compound & symmetry & case & method & remark & result \\
\hline
LiAl(PO4)(OH) & P-1 & - & GGA-PBEsol & - & calculated smallest direct gap 5.88 eV \\
cryolite-type sodium hexafluorogallate & - & - & r²SCAN & - & √⟨u²⟩ per Cartesian component for Na at 298 K 0.126 Å; √⟨u²⟩ per Cartesian component for Ga at 298 K 0.085 Å; √⟨u²⟩ per Cartesian component for F at 298 K 0.126 Å \\
RaZn$_3$O$_4$ & #13 & - & HSE & - & calculated band gap 3.05 eV \\
anatase (titania) & - & Se$_\text{O}$ & DD-RSH-CAM & further charges may be stable & trap level E$_t$ − E$_v$ (2+/0) 3.13 eV; trap depth E$_c$ − E$_t$ (2+/0) 1.51 eV \\
La$_2$RhNiB$_2$N$_2$ & #115 & - & HSE & - & lowest q = 0 optical phonon frequency ν$_{opt}$ (minus sign if imaginary) 117.6 1/cm \\
Nb$_3$VB$_7$ & #63 & - & r²SCAN & - & C$_{44}$ 212 GPa; C$_{55}$ 249 GPa; C$_{66}$ 240 GPa \\
Ba2ZrH8 & Pnma & - & r²SCAN & - & formation energy per atom -0.60 eV atom⁻¹ \\
Ca2Ni3GaSi4 & P-4m2 & - & r²SCAN & - & magnitude of e²qQ/h at the Ga site 12.7 MHz; highest nuclear quadrupole resonance frequency of gallium 6.36 MHz \\
BaSrMn2O6 & P63/mmc & at 600 K & r²SCAN+U & - & force from third-order IFCs as % of that from second-order IFCs at classical thermal displacements 21; four-phonon percentage of the total scattering rate of heat-carrying phonons 22; percentage contribution of tunneling to thermal conductivity 23 \\
B$_2$Al$_4$P$_5$As & #156 & biaxial ε$_∥$ = -0.75%, (0001) plane & CHGNet 0.3.0 (machine-learned potential) & - & E$_{strain}$ 0.559 meV/atom; mean in-plane stress (negative in compression) -0.344 GPa \\
P4$_2$/mnm magnesium fluoride (100) on Fm$\bar{3}$m xenon (100) & - & - & r²SCAN+rVV10 & - & work of separation W$_{sep}$ 0.11 J/m^2; minimum atom–atom distance between film and substrate 3.55 Å; dipole-induced potential shift at the interface 0.09 eV \\
Sr3Ni6Si2P4 & Immm & - & r²SCAN & - & main component V$_{zz}$ of the EFG tensor at Si 0.80 ×10²¹ V/m²; EFG asymmetry parameter η at the Si site 0.96; main component V$_{zz}$ of the EFG tensor at P 2.74 ×10²¹ V/m²; EFG asymmetry parameter η at the P site 0.04 \\
Cs$_2$SiCl$_5$I & #107 & - & HSE & - & average volume per atom 34.3 Å3/atom \\
Sr9Ni2Pd19 & R-3m & - & r²SCAN & the magnetic order is undecided & net magnetic moment μ 0.07 μ_B/atom \\
Y2Ag3Ga & Pmm2 & - & r²SCAN & - & main component V$_{zz}$ of the EFG tensor at Ga 10.2 ×10²¹ V/m²; EFG asymmetry parameter η at the Ga site 0.18; magnitude of e²qQ/h at the Ga site 42.4 MHz; highest nuclear quadrupole resonance frequency of gallium 21.3 MHz \\
F-43m AlP(110) on F-43m ZnSe(110) & - & - & HSE & - & VBO (AlP relative to ZnSe) -0.11 eV \\
ordered MoSe$_{0.5}$Te$_{1.5}$ & #6 & uniaxial [100] strain of +1.5% & rVV10 & - & lowest q = 0 optical phonon frequency ν$_{opt}$ (minus sign if imaginary) 91.57 1/cm \\
RbSbO$_2$ & #15 & hole transport & r²SCAN with spin–orbit coupling & - & S (600 K, doping 1e+18 cm⁻³) 785 uV/K; S (600 K, doping 1e+19 cm⁻³) 587 uV/K; S (600 K, doping 1e+20 cm⁻³) 388 uV/K; S (600 K, doping 1e+21 cm⁻³) 188 uV/K \\
YZnIn$_6$ & #123 & - & r²SCAN & - & plasma frequency 6.01 eV; root-mean-square Fermi velocity 8.41 ×10⁵ m/s; ρ·λ 12.0 ×10⁻¹⁶ Ω m²; min. plasma freq. 5.82 eV; max. plasma freq. 6.38 eV; ρλ along the most favorable axis 11.2 ×10⁻¹⁶ Ω m² \\
Ag5In2Ga2 & C2/m & - & r²SCAN & - & shear modulus 12.9 GPa; elastic modulus (E) 36.6 GPa; negative ratio of transverse to axial strain 0.42; density 8.75 g/cm³; inverse volume compressibility 68.1 GPa; elastic anisotropy (universal index) 13 \\
FrPO2N2H4 & P43212 & - & r²SCAN & - & main component V$_{zz}$ of the EFG tensor at Fr -4.33 ×10²¹ V/m²; EFG asymmetry parameter η at the Fr site 0.70; main component V$_{zz}$ of the EFG tensor at P -4.09 ×10²¹ V/m²; EFG asymmetry parameter η at the P site 0.78; main component V$_{zz}$ of the EFG tensor at O 7.55 ×10²¹ V/m²; EFG asymmetry parameter η at the O site 0.19 \\
FeRh$_4$AuGa$_2$ & #123 & - & MGGAC & - & D(E) averaged from about 0.2 eV below to about 0.2 eV above E$_F$ 0.436 states/eV per atom; DOS spin polarization near E$_F$ -49.25 %; maximum site-projected spin moment 3.447 Bohr magnetons \\
Nb$_8$Au & #139 & (001)-plane biaxial strain: +2%, cell clamped out of plane & r²SCAN & - & mean nearest-neighbour distance 2.867 Å; shortest Nb–neighbor distance in the first coordination shell 2.830 Å; d$_{max}$ from Nb to its first coordination shell 3.403 Å \\
C$_6$H$_{11}$NO$_2$ & #2 & - & r²SCAN+rVV10 & - & E(VB) − E(VB−1) 0.01 eV \\
monolayer zirconium trisulfide in contact with palladium ditelluride & - & - & r²SCAN+rVV10 & - & unrelaxed work of separation W$_{sep}$ 0.288 J/m^2; monolayer–substrate separation 3.387 Å; work function Φ of the contact 4.792 eV; vacuum-level shift ΔE$_{vac}$ upon sheet adsorption 0.069 eV \\
Tl$_2$MnPa$_2$S$_6$ & #12 & - & HSE & - & calculated smallest direct gap 1.74 eV \\
scheelite-type barium molybdate & - & O$_\text{i}$, in the growth limit that most favours this defect & r²SCAN with HSE06 band edges & - & formation energy at the VBM for charge state +4 -0.09 eV; formation energy at the VBM for charge state +3 -0.13 eV; formation energy at the VBM for charge state +2 0.48 eV; formation energy at the VBM for charge state +1 1.21 eV; formation energy at the VBM for charge state 0 2.29 eV; formation energy at the VBM for charge state -1 5.50 eV \\
Ca2NiSi & Pnma & - & r²SCAN & - & density 2.96 g/cm³; energy above the lowest-energy combination of other phases 55 meV/atom; cohesive energy 3.80 eV atom⁻¹; density of states at the Fermi level 0.24 per eV per atom \\
SrSiAs2 & I-42d & - & r²SCAN+rVV10 shifted to the HSE06 gap & - & calculated absorption threshold measured from the band-gap energy 0.81 eV; direct absorption onset at α = 10 μm⁻¹ 2.63 eV; α$_{dir}$(589 nm) 0.80 per μm; ideal solar cell efficiency for a 0.5 μm thick absorber with direct absorption only 12.2 % \\
V4C & I41/amd & - & r²SCAN & - & average V Bader charge 0.50 e; average C Bader charge -1.98 e \\
alpha-PbO2-type germania & #60 & Cu$_\text{i}$ & r²SCAN, against HSE06's band edges & - & distance of the deepest charge transition level from the closer band edge 1.43 eV \\
ZnSnBi$_2$ & #122 & uniaxial [001] strain of +1.5% & r²SCAN & - & lowest q = 0 optical phonon frequency ν$_{opt}$ (minus sign if imaginary) 31.41 1/cm \\